{"formula": "PtNiMg4", "sg": "#97", "xc": "r2SCAN", "G [GPa]": 35, "Young's modulus E [GPa]": 90}
{"formula": "AlHf4C2O", "sg": "#187", "xc": "r2SCAN", "G [GPa]": 117, "Young's modulus E [GPa]": 287, "transverse contraction ratio": 0.22, "ρ_calc [g cm⁻³]": 11.3, "bulk modulus of elasticity [GPa]": 174, "Ranganathan–Ostoja-Starzewski anisotropy index": 0.16}
{"formula": "Cr3CoRh4", "sg": "I4/mmm", "xc": "r2SCAN", "G [GPa]": 118, "Young's modulus E [GPa]": 294, "transverse contraction ratio": 0.25, "ρ_calc [g cm⁻³]": 9.81, "bulk modulus of elasticity [GPa]": 194, "Ranganathan–Ostoja-Starzewski anisotropy index": 0.69}
{"formula": "Pd7Ba2", "sg": "#166", "xc": "r2SCAN", "G [GPa]": 33.7, "Young's modulus E [GPa]": 90.7, "transverse contraction ratio": 0.35, "ρ_calc [g cm⁻³]": 9.38, "bulk modulus of elasticity [GPa]": 97.9, "Ranganathan–Ostoja-Starzewski anisotropy index": 0.21}